First-principles data

We ran PBEsol on ordered AlAs₀.₅Sb₀.₅ in Pmm2, orthorhombic and found that its lowest zone-centre optic mode frequency (negative when imaginary) is 50.65 1/cm, its linear CTE α_avg (300 K) is 3.495 ppm/°C, its average Grüneisen parameter at 300 K is 0.447, its isobaric heat capacity at 300 K is 45.00 J/(mol K) and its third-law entropy at 298.15 K is 62.08 J/(mol K).
We ran r2SCAN on SnIn₂Rh in Cmcm, orthorhombic and found that its E_above_hull is 118 meV atom⁻¹, its cohesive energy per atom is 3.64 eV atom⁻¹, its Fermi-level density of states is 0.33 per eV per atom, its unrenormalised electronic heat capacity coefficient is 3.16 mJ/(mol K²), its ρ is 8.91 g cm⁻³ and its SOC-corrected formation energy is -0.266 eV atom⁻¹.
When PtCo₃ in I4/mmm, tetragonal (-4.5% [001] uniaxial strain) is calculated with PBEsol+DMFT, the electronic heat capacity coefficient is 59.84 mJ/(mol K²).
When Zr₄HfSc₇ in P2/m, monoclinic is calculated with r2SCAN, the cohesive energy per atom is 4.74 eV atom⁻¹, the Fermi-level density of states is 1.09 per eV per atom, the unrenormalised electronic heat capacity coefficient is 30.7 mJ/(mol K²), the ρ is 5.06 g cm⁻³ and the SOC-corrected formation energy is 0.032 eV atom⁻¹.
When Al₂Pt₅Pd₅ in C2/m, monoclinic is calculated with r2SCAN, the E_above_hull is 27 meV atom⁻¹, the cohesive energy per atom is 5.14 eV atom⁻¹, the Fermi-level density of states is 0.70 per eV per atom, the unrenormalised electronic heat capacity coefficient is 19.9 mJ/(mol K²), the ρ is 14.62 g cm⁻³ and the SOC-corrected formation energy is -0.452 eV atom⁻¹.
We ran r2SCAN on PtPdTi₂ in Cmmm, orthorhombic and found that its E_above_hull is 24 meV atom⁻¹, its cohesive energy per atom is 5.57 eV atom⁻¹, its Fermi-level density of states is 0.70 per eV per atom, its unrenormalised electronic heat capacity coefficient is 6.60 mJ/(mol K²), its ρ is 10.71 g cm⁻³ and its SOC-corrected formation energy is -0.775 eV atom⁻¹.
We ran r2SCAN on Fe₂Hf₃Sc₂ in C2/m, monoclinic and found that its E_above_hull is 111 meV atom⁻¹, its cohesive energy per atom is 5.21 eV atom⁻¹, its Fermi-level density of states is 0.80 per eV per atom, its unrenormalised electronic heat capacity coefficient is 13.23 mJ/(mol K²), its ρ is 9.07 g cm⁻³ and its SOC-corrected formation energy is -0.008 eV atom⁻¹.
We ran PBEsol+DMFT on Ni₇Pt₅ in Pmmm, orthorhombic and found that its electronic heat capacity coefficient is 119.48 mJ/(mol K²).
When Eu₃As₂S₈ in R3̄c, rhombohedral is calculated with r2SCAN+rVV10, the isochoric molar heat capacity at 50 K is 107 J/(mol K), the isochoric molar heat capacity at 100 K is 196 J/(mol K), the isochoric molar heat capacity at 200 K is 273 J/(mol K), the isochoric molar heat capacity at 298 K is 298 J/(mol K), the isochoric molar heat capacity at 600 K is 317 J/(mol K) and the isochoric molar heat capacity at 1000 K is 321 J/(mol K).
We ran r2SCAN on Ti₂Hf in P6/mmm, hexagonal and found that its E_above_hull is 0.0 meV atom⁻¹, its cohesive energy per atom is 5.26 eV atom⁻¹, its Fermi-level density of states is 0.57 per eV per atom, its unrenormalised electronic heat capacity coefficient is 4.05 mJ/(mol K²), its ρ is 7.93 g cm⁻³ and its SOC-corrected formation energy is -0.021 eV atom⁻¹.
When NbZnLaBaO₆ in P1, triclinic is calculated with r2SCAN, the isochoric molar heat capacity at 50 K is 44 J/(mol K), the isochoric molar heat capacity at 100 K is 103 J/(mol K), the isochoric molar heat capacity at 200 K is 173 J/(mol K), the isochoric molar heat capacity at 298 K is 206 J/(mol K), the isochoric molar heat capacity at 600 K is 236 J/(mol K) and the isochoric molar heat capacity at 1000 K is 244 J/(mol K).
When CaF2-type NiSi₂ ((110) plane strained biaxially by +0.75%) is calculated with PBEsol+DMFT, the electronic heat capacity coefficient is 2.142 mJ/(mol K²).
We ran r2SCAN on Sn₅Co₆Dy₃ in Immm, orthorhombic and found that its E_above_hull is 55 meV atom⁻¹, its Fermi-level density of states is 0.61 per eV per atom, its unrenormalised electronic heat capacity coefficient is 20.3 mJ/(mol K²), its ρ is 9.21 g cm⁻³, its net magnetisation without the 4f contribution is 0.00 μB per formula unit and its SOC-corrected formation energy is -0.337 eV atom⁻¹.
We ran PBEsol+DMFT on Pb₂NiCoZr₂ in P4̄m2, tetragonal and found that its electronic heat capacity coefficient is 27.684 mJ/(mol K²).
When NbMoSe₂Te₂ in P3m1, trigonal is calculated with PBEsol+DMFT, the electronic heat capacity coefficient is 11.256 mJ/(mol K²).
When OsRuSrP₂ in I4̄m2, tetragonal is calculated with r2SCAN, the E_above_hull is 0.0 meV atom⁻¹, the cohesive energy per atom is 5.50 eV atom⁻¹, the Fermi-level density of states is 0.33 per eV per atom, the unrenormalised electronic heat capacity coefficient is 3.85 mJ/(mol K²), the ρ is 7.89 g cm⁻³ and the SOC-corrected formation energy is -0.894 eV atom⁻¹.